Ni2Pd4In (#65), (010) slab
functional: GGA-PBEsol
surface energy per unit area: 1.54 J/m2

NbO2 (#141), (101) slab
functional: r²SCAN
surface energy per unit area: 0.94 J/m2

AgF (#194), (10-10) slab
functional: r²SCAN
surface energy per unit area: 0.45 J/m2

Cu2Te3 (#12), (112) slab
functional: r2SCAN+rVV10
surface energy per unit area: 0.39 J/m2